First-principles data

- Ni2GeAs [P-6m2], slab: large: RPBE Ead of H using RPBE 0.01 eV
- TaNiAs2(10-10) surface [P63/mmc]: RPBE Ead of H using RPBE 0.23 eV
- lithium aluminate(110) surface [I-42d]: RPBE Ead of H using RPBE 0.36 eV